Simulation summary

When MgCN<sub>2</sub> [P6<sub>3</sub>/mmc] (+2.25% shear strain between [1-100] and [11-20]) is calculated with HSE06+BSE, the E<sub>b</sub>^exc of the direct-exciton ground state is 1.162 eV and the BSE refractive index at 589 nm is 1.897. When Cs<sub>2</sub>NaTlF<sub>6</sub> [Fm-3m] is calculated with G0W0+BSE, the E<sub>b</sub>^exc of the direct-exciton ground state is 1.971 eV, the photon energy of the first optically allowed exciton resonance is 4.940 eV and the BSE refractive index at 589 nm is 1.607. We ran HSE06+BSE on Mg<sub>2</sub>Ta<sub>2</sub>O<sub>7</sub> [C2/m] (-1.5% uniaxial strain along [100]) and found that its E<sub>b</sub>^exc of the direct-exciton ground state is 1.153 eV, its photon energy of the first optically allowed exciton resonance is 4.401 eV, its onset energy of strong light absorption (abs. coeff. 10/μm) is 4.519 eV, its reflectance (589 nm) is 10.79 % and its refractive index at 589 nm is 1.978. We ran G0W0+BSE on SrHfO<sub>3</sub> [Imma] and found that its E<sub>b</sub>^exc of the direct-exciton ground state is 0.527 eV and its BSE refractive index at 589 nm is 2.092.